Calculated properties

According to r2SCAN+rVV10, C$_{7}$H$_{12}$O$_{6}$ [P2$_{1}$] has a calculated least direct gap of 4.76 eV.

According to HSE06, Cs20P6TeCl14 [P-3] has a calculated least direct gap of 1.40 eV.

According to HSE06, Rb$_{2}$K$_{3}$AuP$_{2}$ (rubidium potassium gold phosphide) [P6$_{3}$/mmc] has a calculated least direct gap of 1.13 eV, a calculated band gap with spin-orbit coupling of 1.01 eV and a calculated least direct gap with spin-orbit coupling of 1.07 eV.

At the HSE06 level, KH$_{2}$F$_{3}$ [C2/c] shows a calculated least direct gap of 9.66 eV and a calculated band gap with spin-orbit coupling of 9.64 eV.

At the HSE06 level, MoPoTe [P63mc] shows a calculated least direct gap of 1.36 eV and a calculated band gap with spin-orbit coupling of 0.85 eV.

Experimentally, BiOCl (P4/nmm) has a smallest direct gap of 3.5 eV (298 K, optical absorption), a band gap of 3.3 eV (matlockite, indirect, approximate) and a density of 7.72 g/cm³ (bismoclite). According to HSE06+D3, matlockite-type BiOCl has a calculated least direct gap of 4.19 eV, a calculated band gap with spin-orbit coupling of 3.27 eV, a density of 8.02 g/cm³ and an energy above competing phases of -119 meV/atom.

According to HSE06, Na$_{3}$PrTm$_{2}$S$_{6}$ (sodium praseodymium thulium sulfide) [C2/m] (remark: 4f levels left out) has a calculated least direct gap of 3.55 eV.

At the HSE06 level, ordered Na$_{0.5}$Li$_{0.5}$BNH$_{5}$ [P$\bar{1}$] shows a calculated least direct gap of 5.72 eV and a calculated band gap with spin-orbit coupling of 5.56 eV.

According to HSE06, NaBiSnS$_{3}$ (sodium bismuth tin sulfide) [P2$_{1}$/m] has a calculated least direct gap of 2.02 eV, a calculated band gap with spin-orbit coupling of 1.45 eV and a calculated least direct gap with spin-orbit coupling of 1.56 eV.

At the r2SCAN+rVV10 level, Ba$_{2}$WO$_{4}$(O$_{2}$) [P2$_{1}$/c] shows a calculated least direct gap of 3.17 eV.

According to HSE06, MgSc$_{2}$HfN$_{4}$ (magnesium scandium hafnium nitride) [P2/m] has a calculated least direct gap of 0.74 eV, a calculated band gap with spin-orbit coupling of 0.72 eV and a calculated least direct gap with spin-orbit coupling of 0.72 eV.

According to HSE06, Ba$_{8}$V$_{7}$O$_{22}$ (barium vanadium oxide) [R$\bar{3}$m] has a calculated least direct gap of 0.74 eV.

According to HSE06, C13H14BrNO [P-1] has a calculated least direct gap of 3.56 eV and a calculated band gap with spin-orbit coupling of 3.55 eV.

According to r2SCAN+U, CuMoO$_{4}$ (copper molybdenum oxide) [P2/c] has a calculated least direct gap of 1.60 eV.

According to r2SCAN+U+rVV10, FrVOCl4 [C2] has a calculated least direct gap of 1.56 eV, a calculated band gap with spin-orbit coupling of 1.56 eV and a calculated least direct gap with spin-orbit coupling of 1.56 eV.

At the HSE06 level, wurtzite LaN [P6$_{3}$mc] shows a calculated least direct gap of 2.43 eV and a calculated band gap with spin-orbit coupling of 2.14 eV.

At the r2SCAN+rVV10 level, BaLuAgTe$_{3}$ (barium lutetium silver telluride) [Cmcm] shows a calculated least direct gap of 1.32 eV and a calculated band gap with spin-orbit coupling of 0.76 eV.

According to HSE06, Al$_{2}$ZrO$_{5}$ (aluminum zirconium oxide) [Cmcm] has a calculated least direct gap of 6.63 eV.

According to HSE06, YAsO3 [R3m] has a calculated least direct gap of 5.72 eV and a calculated band gap with spin-orbit coupling of 5.54 eV.

According to HSE06, Ba3NiRuIrO9 [P-3m1] has a calculated least direct gap of 1.13 eV.

Experiment gives HgSe (F-43m) a band gap of 0.0 eV (zero-gap material). According to HSE06, HgSe (mercury selenide) [P6$_{3}$/m] has a calculated least direct gap of 0.28 eV, a calculated band gap with spin-orbit coupling of 0.27 eV and a calculated least direct gap with spin-orbit coupling of 0.27 eV.

At the HSE06 level, C$_{5}$H$_{7}$N$_{3}$O$_{2}$S [P2$_{1}$/c] shows a calculated least direct gap of 4.65 eV and a calculated band gap with spin-orbit coupling of 4.65 eV.

According to r2SCAN, Ca$_{2}$Cu(PO$_{4}$)$_{2}$ [P$\bar{1}$] has a calculated least direct gap of 2.36 eV.

At the r2SCANh level, K3MoO4 [Pmn21] shows a calculated least direct gap of 1.59 eV, a calculated band gap with spin-orbit coupling of 1.50 eV, a density of 2.75 g/cm³ and an energy above competing phases of 40 meV/atom.